Simulation summary

[r²SCAN] Ag3Zr (space group Pmmn): imaginary part of the interband dielectric function at 0.5 eV = 48, imaginary part of the interband dielectric function at 0.75 eV = 37, imaginary part of the interband dielectric function at 1 eV = 31, imaginary part of the interband dielectric function at 1.25 eV = 21, imaginary part of the interband dielectric function at 1.5 eV = 22, imaginary part of the interband dielectric function at 2 eV = 19
[HSE06] dibismuth tricarbonate (space group I213): calculated direct gap Eg^dir = 5.19 eV, calculated Eg^SOC = 4.25 eV, calculated minimum direct band gap with spin-orbit coupling = 4.33 eV
[PBEsol+DMFT] SnCoFeV (space group F-43m): max. long-lived d moment (PM state) = 1.005 μB, largest instantaneous d-shell magnetic moment = 1.905 μB, QP mass enhancement = 2.425
[r²SCAN] Rh2YP2 (space group P4/nmm): number of electrons in occupied 4d states per Y atom = 2.2, normalized first moment of the occupied Y 4d projected density of states about EF = -3.06 eV, number of electrons in occupied 4d states per Rh atom = 8.3, normalized first moment of the occupied Rh 4d projected density of states about EF = -3.62 eV, number of electrons in occupied 3p states per P atom = 3.5, normalized first moment of the occupied P 3p projected density of states about EF = -4.92 eV